Ba3Hf2O7 (I4/mmm), Cl at the O position, 4e site (0, 0, 0.31) by HSE06 -> (+/0) level relative to the valence band maximum 5.19 eV, (+/0) level's depth below the conduction band minimum 0.00 eV
CaYCuTeSe2 (Cmcm), Cu vacancy by r²SCAN+rVV10 with HSE06 band edges -> (0/−) level relative to the valence band maximum 0.03 eV, (0/−) level's depth below the conduction band minimum 1.44 eV